ordered Hf0.5Ti0.5Te2 [P-1]
functional: OFR2
theoretical band gap Eg: 0.0 eV